Computed values

Formula	Symmetry	Method	Result
Sc3SiC3	Cmcm	DFT (r2SCAN)	volume of the conventional unit cell (28 atoms) 371.3 Å³
TlGaCr2O8	P-3m1	DFT (r2SCAN)	unit cell volume 186.7 Å³; number of atoms in the cell 12
Pb4S3O5	P1	DFT (PBEsol)	cell volume V 210.5 Å³; number of atoms in the cell 12
Sc8N7	Fm-3m	DFT (PBEsol)	cell volume V (60 atoms) 715.8 Å³
Cu2GeTeSe2	Imm2	DFT (r2SCAN)	unit cell volume (12 atoms) 278.3 Å³
NiTi2Te5	C2/m	r2SCAN+rVV10	unit cell volume (32 atoms) 797.4 Å³
YNi4Al	Cmmm	DFT (PBEsol)	unit cell volume 163.6 Å³; number of atoms in the cell 12; volume per atom 13.63 Å³
ScInN2	P-3m1	PET-OMat-S (machine-learned potential)	unit cell volume 147.3 Å³; number of atoms in the cell 12